DFT results

Crystal & Space group & Case & Functional & Result \\
\hline
Ti$_{2}$Ir$_{6}$B & P4/mmm, no. 123 & - & r²SCAN & spectral reflectance R(λ) at 450 nm 65 %; spectral reflectance R(λ) at 550 nm 62 %; spectral reflectance R(λ) at 633 nm 58 %; spectral reflectance R(λ) at 650 nm 57 % \\
Pb$_{2}$Sn$_{2}$SeS$_{3}$ & Cmmm, no. 65 & ε_[001] = +0.5%, uniaxial & r²SCAN & atomic volume 26.3 Å³ per atom \\